Simulation summary

[r2SCAN] LiPrHf2N4 (Cmcm): splitting of the top two valence bands = 0.00 eV
[r2SCAN] GaHgLi₄Mg₂ (P4̄m2): zz component of the Mg electric-field-gradient tensor in its principal axis system = -0.21 ×10²¹ V/m², Mg-site field-gradient asymmetry parameter = 0.92, absolute value of eQV_zz/h at the magnesium nucleus = 1.00 MHz, highest-frequency Mg NQR line = 0.268 MHz, zz component of the Ga electric-field-gradient tensor in its principal axis system = 1.54 ×10²¹ V/m², Ga-site field-gradient asymmetry parameter = 0.00